pyrochlore praseodymium stannate | DFT (r2SCAN) | shear modulus: 92.1 GPa | Young's modulus: 236 GPa | Poisson ratio: 0.28 | density: 6.90 g/cm³ | hydrostatic bulk modulus: 178 GPa | universal anisotropy index: 0.01
monoclinic Ga$_{7}$BN$_{8}$ in Cm, No. 8, (010) surface plane, top layer N, then Ga$_{4}$N$_{2}$, from the bulk band edges | hybrid DFT (HSE06) | surface ionization energy: 6.1 eV
orthorhombic BaSc$_{2}$S$_{4}$ in Cmcm, No. 63, at a temperature of 300 K | DFT (r2SCAN) | lattice thermal conductivity (a): 3.9 W/(m K) | lattice thermal conductivity (b): 2.1 W/(m K) | lattice thermal conductivity (c): 2.9 W/(m K)
orthorhombic cerium(III) thioborate in Pna2$_{1}$, No. 33, (110) surface plane, top layer B, then 2 S | DFT (r2SCAN) | outer atoms move out from slab middle (B): -0.06 Å
rhombohedral Rb$_{4}$KTl$_{3}$I$_{8}$ in R$\bar{3}$m, No. 166 | r2SCAN+rVV10 | mean Bader basin volume (Rb): 30.4 Å³ | mean Bader basin volume (K): 23.1 Å³ | mean Bader basin volume (Tl): 34.7 Å³ | mean Bader basin volume (I): 59.1 Å³
Pd4Cu5Al in P-1 | DFT (r2SCAN) | reflectance (450 nm): 57 % | reflectance (550 nm): 62 % | reflectance (633 nm): 65 % | reflectance (650 nm): 65 %
rhombohedral CaRuIr$_{2}$Ga$_{4}$ in R$\bar{3}$m, No. 166 | DFT (r2SCAN) (remark: metallic, and in good metals electrons carry most of the heat) | bulk over shear modulus: 1.88 | longitudinal sound speed: 4.39 km/s | transverse sound speed: 2.45 km/s | mean sound speed: 2.73 km/s | Debye temperature: 318 K | minimum lattice thermal conductivity: 0.79 W/(m K)
delafossite AgRhO$_{2}$, conduction electrons | HSE06 with spin–orbit coupling | highest power factor over relaxation time (300 K): 19 ×10¹⁰ W/(m K² s) | highest power factor over relaxation time (600 K): 52 ×10¹⁰ W/(m K² s) | highest power factor over relaxation time (900 K): 91 ×10¹⁰ W/(m K² s)
tetragonal TiTaC$_{2}$ in P4/mmm, No. 123, at a temperature of 600 K | DFT (r2SCAN) | median free path (heat carriers): 46 nm | median speed (heat carriers): 3.3 km/s | median lifetime (heat carriers): 13 ps
trigonal CaIr$_{2}$O$_{6}$ in P$\bar{3}$1m, No. 162 | DFT (r2SCAN) | formation energy: -1.4 eV per atom
FeCu4S4 in I-42m, at 1.5 GPa | DFT (r2SCAN) | lowest optical phonon at the zone centre (negative if imaginary): 82.43 cm⁻¹
triclinic Ag$_{2}$CdZn$_{3}$Ga$_{2}$S$_{8}$ in P1, No. 1, cadmium vacancy defect | r2SCAN with HSE06 band edges (remark: further charges may be stable) | unpaired electrons (charge +2): 0.00 | unpaired electrons (charge -1): 1 | unpaired electrons (charge -2): 0.00